Computed values

Crystal; Symmetry; System; Functional; Result
KYPuCl6; P-31c; -; r2SCAN+rVV10; "Y local moment 0.06 Bohr magnetons; Pu local moment 5.37 Bohr magnetons"
Rh2MnAl; Fm-3m; (110) surface, ending in Rh2MnAl over Rh2MnAl; DFT-r2SCAN; atom-projected moment m of the Mn atoms closest to the surface 4.06 Bohr magnetons
SrCl2 (110) [Fm-3m] on a RbErS2 (10-14) [R-3m] substrate; -; -; r2SCAN+rVV10; "separation work 0.425 J m⁻²; minimum distance across the interface d_min 2.89 angstrom; potential step due to the interface dipole -0.0102 eV"
C9H14AgN3O5; P-1; -; r2SCAN+rVV10; m_e* at 3° from [11−1] 6.2 m_0